Compound & Space group & Functional & Result \\
\hline
IrNi3Ge2Si2 & Pm & revPBE & volume of the unit cell (8 atoms) 110.7 Å³ \\
rock-salt BaSe & - & PBEsol & cell volume V (8 atoms) 281.0 Å³ \\
Sc$_{4}$SrO$_{6}$ & Cmcm, no. 63 & r2SCAN & conventional cell volume 530.2 Å³; number of atoms in the cell 44 \\
MgZnSe$_{2}$ & Pmc2$_{1}$, no. 26 & PET-OMAD-S (machine-learned potential) & unit-cell volume 194.1 Å³; number of formula units Z 2; volume per atom 24.26 Å³ \\
Mn$_{3}$BC & Cmcm, no. 63 & r2SCAN & volume of the unit cell (Z = 4) 191.4 Å³ \\
CsAc2AgS4 & Cmcm & r2SCAN+rVV10 & volume of the conventional unit cell (32 atoms) 965.4 Å³ \\
ScCu$_{2}$O$_{4}$ & C2/c, no. 15 & r2SCAN+U & unit-cell volume 276.9 Å³; number of formula units Z 4 \\
Al$_{2}$CoY & Cmcm, no. 63 & PBEsol & cell volume (16 atoms) 274.9 Å³ \\
Zn$_{6}$Cu$_{4}$PtPd & I4/mmm, no. 139 & HSE06 & unit-cell volume 322.8 Å³; number of formula units Z 2 \\
Sc$_{2}$O$_{3}$ & R-3c, no. 167 & r2SCAN-L & cell volume (hexagonal axes) 351.6 Å³; number of atoms in the cell 30 \\
TiMo2S8 & P-3m1 & rev-vdW-DF2 & conventional cell volume (11 atoms) 258.5 Å³; volume per atom 23.50 Å³ \\
BiI3 & Cmcm & optB86b-vdW & volume of the unit cell 623.7 Å³; number of atoms in the cell 16 \\
Zr6AlSiC4 & P-6m2 & PET-MAD-S 1.6 (machine-learned potential) & unit-cell volume (Z = 1) 187.8 Å³ \\
SiC & Imm2, no. 44 & HSE06 & conventional cell volume 129.3 Å³; number of atoms in the cell 12 \\
SnSi$_{2}$ & I4$_{1}$/amd, no. 141 & PBEsol & conventional cell volume (12 atoms) 292.8 Å³ \\
MgBaSbH & P4/nmm, no. 129 & SCAN+rVV10 & unit-cell volume (8 atoms) 202.3 Å³ \\